Computed values

Crystal  Symmetry  Method  Result
trigonal GeBiSb3S7  P3m1  DFT (LDA)  conventional cell volume (12 atoms) 268.5 Å³
tetragonal Ni29Al5P5  P4mm  DFT (r2SCAN)  conventional cell volume (Z = 1) 434.5 Å³; volume per atom 11.14 Å³
half-Heusler ZrNiGe  -  r2SCAN+rVV10  conventional cell volume (Z = 4) 199.2 Å³
tetragonal TlAlH4  I4/mcm  PW91  conventional cell volume 287.9 Å³; number of formula units Z 4
orthorhombic AuGeNbO5  Pca21  DFT (r2SCAN)  conventional cell volume (32 atoms) 367.4 Å³
monoclinic CdHg7Te8  C2/m  PET-MAD-S 1.6 (machine-learned potential)  conventional cell volume 951.3 Å³; number of formula units Z 2
tetragonal KPdF3  I4/mcm  DFT (r2SCAN)  conventional cell volume 304.6 Å³; number of atoms in the cell 20; volume per atom 15.23 Å³
tetragonal TaW2Pd  P4/mmm  DFT (r2SCAN)  conventional cell volume (16 atoms) 257.3 Å³; volume per atom 16.08 Å³